zinc blende BeTe by CHGNet 0.3.0 (machine-learned potential) -> unit cell volume 180.1 Å³, number of formula units Z 4
SrMg₃Cu (P2₁/m) by r2SCAN+rVV10 -> unit cell volume 244.1 Å³, number of atoms in the cell 10
rh-In₂O₃ by BLYP -> unit cell volume (hexagonal axes) 420.6 Å³, number of formula units Z 6
TlBa₂YCu₂O₇ (P4/mmm) by r2SCAN+rVV10 -> unit cell volume (13 atoms) 183.2 Å³
Cd₃Se₂Te (P3m1) by optPBE-vdW -> conventional cell volume 193.4 Å³, number of atoms in the cell 6
CaZrO3 (R3c) by LDA -> unit cell volume (hexagonal axes) 380.4 Å³, number of atoms in the cell 30, volume per atom 12.68 Å³
BaSrHfSnO₆ (F4̄3m) by r²SCAN -> cell volume (Z = 4) 559.8 Å³, volume per atom 14.00 Å³
KGaTe₂ (I4̄2d) by TM -> unit-cell volume (Z = 4) 548.8 Å³
SrCaAg2O4 (P-1) by HSE06 -> cell volume (8 atoms) 116.1 Å³
Mg₂PtPd (Fm3̄m) by WC -> conventional cell volume 248.5 Å³, number of atoms in the cell 16
BSb (F-43m) by revPBE+D3 -> volume of the unit cell 140.5 Å³, number of atoms in the cell 8
La2SnSe5 (Pbam) by r2SCAN+rVV10 -> cell volume V 408.3 Å³, number of atoms in the cell 16
normal spinel Mg₂SnO₄ (Fd3̄m) by PBEsol -> unit cell volume 631.7 Å³, number of atoms in the cell 56, volume per atom 11.28 Å³
PdAuIn₂ (P3̄m1) by PBEsol -> volume of the unit cell (Z = 1) 83.40 Å³
Mg4PtAu (R-3m) by r²SCAN -> unit cell volume (hexagonal axes, Z = 3) 377.6 Å³
Mo₂Ge (I4/mmm) by PBEsol -> volume of the unit cell 89.03 Å³, number of formula units Z 2
Sr₃LaTa₃O₁₂ (R3m) by HSE06 -> unit cell volume (hexagonal axes, Z = 3) 747.3 Å³, volume per atom 13.11 Å³
HfTiO4 (Cmmm) by MACE-MPA-0 (machine-learned potential) -> conventional cell volume 140.4 Å³, number of atoms in the cell 12
Pt2NiAgAl4 (Amm2) by PBE -> conventional cell volume (Z = 2) 232.4 Å³
RbTmW₂O₈ (P3̄m1) by HSE06 -> volume of the unit cell (12 atoms) 242.2 Å³
ZrRuGe₂Si₂ (C2) by PBE -> unit-cell volume 189.6 Å³, number of atoms in the cell 12, volume per atom 15.80 Å³
NbCu₂ (P6/mmm) by MACE-MPA-0 (machine-learned potential) -> volume of the unit cell (Z = 1) 41.96 Å³
Pb₄S₂SeTe (P3m1) by MACE-MPA-0 (machine-learned potential) -> volume of the conventional unit cell 301.7 Å³, number of formula units Z 1, volume per atom 37.71 Å³
Ca₆AuMg (C2/m) by SevenNet-l3i5 (machine-learned potential) -> cell volume V (Z = 2) 553.0 Å³, volume per atom 34.56 Å³